Computed values

## P4/mbm Nb3B2(110) on Pm-3m ScRh3(110)
r2SCAN+rVV10 results
interface separation energy: 5.28 J/m2
d_min (film–substrate): 2.03 Å
contact potential: 0.50 eV